r2SCAN shifted to the HSE06 gap run on Rb2LiIrH6 (space group P-3m1, #164) finished: ordinary refractive index at 589 nm = 1.78, refractive index n in the crystallographic c direction at λ = 589 nm = 1.81
r2SCAN shifted to the HSE06 gap run on Gd2(CN2)NI (space group Cmmm, #65) finished: real part of the refractive index for E ∥ a at 589 nm = 2.39, refractive index along the b axis at 589 nm = 2.53, refractive index n in the crystallographic c direction at λ = 589 nm = 2.37
r2SCAN+rVV10 shifted to the HSE06 gap run on Sb3O4F (space group Cc) finished: refractive index along the b axis at 589 nm = 2.09, index of refraction at 32° to the a-axis for a wavelength of 589 nm = 2.14, refractive index (589 nm, 20° from c) = 2.23
r2SCAN shifted to the HSE06 gap run on Cs2Cd2O3 (space group P21/c, #14) finished: refractive index (589 nm, 22° from c) = 2.18, refractive index along the b axis at 589 nm = 2.22, index of refraction at 47° to the a-axis for a wavelength of 589 nm = 2.26
r2SCAN shifted to the HSE06 gap run on Ba5PuN4F2 (space group Amm2, #38) finished: real part of the refractive index for E ∥ a at 589 nm = 2.74, refractive index along the b axis at 589 nm = 2.58, refractive index n in the crystallographic c direction at λ = 589 nm = 2.63
r2SCAN+U shifted to the HSE06 gap run on MgV2O2(BO3) (space group Pbam, #55) finished: real part of the refractive index for E ∥ a at 589 nm = 3.56, refractive index along the b axis at 589 nm = 3.30, refractive index n in the crystallographic c direction at λ = 589 nm = 1.97
r2SCAN+rVV10 shifted to the HSE06 gap run on C32H34Cl4O6W2 (space group P-1, #2) finished: n (λ = 589 nm, E nearly ⊥ bc) = 1.82, refractive index (589 nm, 43° from c) = 1.92, principal refractive index at 589 nm (41° from b) = 2.24
r2SCAN+rVV10 shifted to the HSE06 gap run on Rb2KCdCl5 (space group Immm, #71) finished: real part of the refractive index for E ∥ a at 589 nm = 1.65, refractive index along the b axis at 589 nm = 1.63, refractive index n in the crystallographic c direction at λ = 589 nm = 1.65
r2SCAN+rVV10 shifted to the HSE06 gap run on KNaHgTe2 (space group I-4m2, #119) finished: ordinary refractive index at 589 nm = 3.54, refractive index n in the crystallographic c direction at λ = 589 nm = 3.25
r2SCAN shifted to the HSE06 gap run on K2GeTe3O12 (space group R-3m) finished: ordinary refractive index at 589 nm = 1.84, refractive index n in the crystallographic c direction at λ = 589 nm = 1.89
r2SCAN shifted to the HSE06 gap with spin–orbit coupling run on Ti2Ni2AlBi (space group I-42d, #122) finished: ordinary refractive index at 589 nm = 4.71, refractive index n in the crystallographic c direction at λ = 589 nm = 4.26
r2SCAN+rVV10 shifted to the HSE06 gap run on C24H34N2O12 (space group P-1, #2) finished: index of refraction at 46° to the a-axis for a wavelength of 589 nm = 1.59, index of refraction at 52° to the a-axis for a wavelength of 589 nm = 1.69, principal refractive index at 589 nm (25° from b) = 1.81
r2SCAN+rVV10 shifted to the HSE06 gap run on CdMoTeO6 (space group P-421m) finished: ordinary refractive index at 589 nm = 2.30, refractive index n in the crystallographic c direction at λ = 589 nm = 2.12
r2SCAN+rVV10 shifted to the HSE06 gap run on SrAg2SnBr6 (space group R-3, #148) finished: ordinary refractive index at 589 nm = 2.17, refractive index n in the crystallographic c direction at λ = 589 nm = 2.21
r2SCAN+rVV10 shifted to the HSE06 gap run on K2CdI2Br2 (space group Ama2, #40) finished: real part of the refractive index for E ∥ a at 589 nm = 1.91, refractive index along the b axis at 589 nm = 1.84, refractive index n in the crystallographic c direction at λ = 589 nm = 1.89
r2SCAN shifted to the HSE06 gap run on BaAg2SiS4 (space group I222, #23) finished: real part of the refractive index for E ∥ a at 589 nm = 2.53, refractive index along the b axis at 589 nm = 2.52, refractive index n in the crystallographic c direction at λ = 589 nm = 2.39
r2SCAN+U+rVV10 shifted to the HSE06 gap run on Co(OH)2 (space group C2/m) finished: index of refraction at 23° to the a-axis for a wavelength of 589 nm = 1.75, refractive index along the b axis at 589 nm = 1.77, refractive index (589 nm, 46° from c) = 1.77
r2SCAN+U shifted to the HSE06 gap run on BaMnO2Cl (space group Cmcm, #63) finished: real part of the refractive index for E ∥ a at 589 nm = 1.86, refractive index along the b axis at 589 nm = 1.72, refractive index n in the crystallographic c direction at λ = 589 nm = 1.92
r2SCAN+rVV10 shifted to the HSE06 gap run on CuAu-I ordered InGaAs2 (space group P-4m2) finished: ordinary refractive index at 589 nm = 3.86, refractive index n in the crystallographic c direction at λ = 589 nm = 3.89
r2SCAN+rVV10 shifted to the HSE06 gap run on Sr2GeSe4 (space group Ama2) finished: real part of the refractive index for E ∥ a at 589 nm = 2.52, refractive index along the b axis at 589 nm = 2.48, refractive index n in the crystallographic c direction at λ = 589 nm = 2.56
r2SCAN+rVV10 shifted to the HSE06 gap run on C13H18N6O (space group P-1, #2) finished: refractive index (589 nm, 32° from c) = 1.63, index of refraction at 39° to the a-axis for a wavelength of 589 nm = 1.87, principal refractive index at 589 nm (14° from b) = 1.96
r2SCAN+rVV10 shifted to the HSE06 gap run on Cs4NiP2S8 (space group P-1, #2) finished: index of refraction at 38° to the a-axis for a wavelength of 589 nm = 1.95, principal refractive index at 589 nm (42° from b) = 1.96, refractive index (589 nm, 36° from c) = 2.13
r2SCAN+rVV10 shifted to the HSE06 gap run on C9H10N2S (space group P-1, #2) finished: principal refractive index at 589 nm (9° from b) = 1.63, index of refraction at 28° to the a-axis for a wavelength of 589 nm = 1.95, refractive index (589 nm, 27° from c) = 2.14
r2SCAN+U shifted to the HSE06 gap run on Li3MnRuO6 (space group C2, #5) finished: n(589 nm, E ⊥ ab) = 2.31, real part of the refractive index for E ∥ a at 589 nm = 2.64, refractive index along the b axis at 589 nm = 2.65
r2SCAN shifted to the HSE06 gap run on GaPaSnO6 (space group P-31c, #163) finished: ordinary refractive index at 589 nm = 2.03, refractive index n in the crystallographic c direction at λ = 589 nm = 2.02
r2SCAN+rVV10 shifted to the HSE06 gap run on Ca4BiTe2I (space group I4/mmm, #139) finished: ordinary refractive index at 589 nm = 3.00, refractive index n in the crystallographic c direction at λ = 589 nm = 2.98
r2SCAN shifted to the HSE06 gap with spin–orbit coupling run on Tl2ZnI4 (space group P21) finished: refractive index along the b axis at 589 nm = 2.39, n (λ = 589 nm, E nearly ⊥ bc) = 2.43, refractive index (589 nm, 3° from c) = 2.48
r2SCAN shifted to the HSE06 gap run on Cs2SnTe3O12 (space group R-3m) finished: ordinary refractive index at 589 nm = 1.89, refractive index n in the crystallographic c direction at λ = 589 nm = 1.92
r2SCAN+rVV10 shifted to the HSE06 gap run on PbErInCl6 (space group P-31c, #163) finished: ordinary refractive index at 589 nm = 1.98, refractive index n in the crystallographic c direction at λ = 589 nm = 1.93
r2SCAN+rVV10 shifted to the HSE06 gap run on AcMg3P3 (space group R-3, #148) finished: ordinary refractive index at 589 nm = 3.07, refractive index n in the crystallographic c direction at λ = 589 nm = 3.29
r2SCAN+rVV10 shifted to the HSE06 gap run on C16H11NO (space group P-1, #2) finished: principal refractive index at 589 nm (48° from b) = 1.55, index of refraction at 44° to the a-axis for a wavelength of 589 nm = 1.69, refractive index (589 nm, 36° from c) = 3.29
r2SCAN+rVV10 shifted to the HSE06 gap run on TaP4S6Cl5 (space group P-1, #2) finished: index of refraction at 9° to the a-axis for a wavelength of 589 nm = 2.28, refractive index (589 nm, 15° from c) = 2.34, refractive index at 589 nm nearly normal to the ac plane = 2.53